Y2HfN3 (Immm), F interstitial defect (F_i) / r²SCAN / F–host binding energy for a single guest atom: 2.21 eV / relaxation volume of one F interstitial: 13.0 Å3 / difference in total cell magnetic moment (with minus without one interstitial F atom): 0.00 μB